Simulation summary

When ScIrPtGa in Pmmm is calculated with r2SCAN, the shear modulus is 71.3 GPa, the elastic modulus (E) is 190 GPa, the Poisson ratio is 0.33, the mass per unit volume is 13.5 g/cm^3, the B is 191 GPa and the elastic anisotropy index Aᵁ is 0.63.

When Sr₂Pd₆P in C2/m is calculated with r2SCAN, the shear modulus is 29.2 GPa, the elastic modulus (E) is 80.0 GPa, the Poisson ratio is 0.37, the mass per unit volume is 8.42 g/cm^3, the B is 103 GPa and the elastic anisotropy index Aᵁ is 0.63.

We ran r2SCAN on CaPt₃As in P4/nmm and found that its shear modulus is 55.1 GPa, its elastic modulus (E) is 146 GPa, its Poisson ratio is 0.33, its mass per unit volume is 12.6 g/cm^3, its B is 138 GPa and its elastic anisotropy index Aᵁ is 0.22.

When K₂PdAs₂ in Cmcm is calculated with r2SCAN, the shear modulus is 12 GPa and the elastic modulus (E) is 32 GPa.

Experimentally, TeO2 (amorphous) has a Young's modulus of 50.7 GPa (298 K, ultrasonic). Experimentally, TeO2 (paratellurite, P41212) has a shear modulus of 19 GPa (298 K, isotropic average). We ran r²SCAN+D4 on beta-TeO₂ in Pbca and found that its shear modulus is 19 GPa and its elastic modulus (E) is 48 GPa.

When PbTa₂V₂O₁₁ in R3̄m is calculated with r2SCAN, the shear modulus is 41.8 GPa, the elastic modulus (E) is 111 GPa, the Poisson ratio is 0.33, the mass per unit volume is 5.83 g/cm^3, the B is 105 GPa and the elastic anisotropy index Aᵁ is 0.47.

When Co₄Rh in I4/m is calculated with r2SCAN, the shear modulus is 96.7 GPa, the elastic modulus (E) is 252 GPa, the Poisson ratio is 0.30, the mass per unit volume is 9.66 g/cm^3, the B is 210 GPa and the elastic anisotropy index Aᵁ is 1.3.

We ran r2SCAN on Sr2Zn7Ga in P-4m2 and found that its shear modulus is 27.3 GPa, its elastic modulus (E) is 70.5 GPa, its Poisson ratio is 0.29, its mass per unit volume is 5.83 g/cm^3, its B is 56.5 GPa and its elastic anisotropy index Aᵁ is 0.69.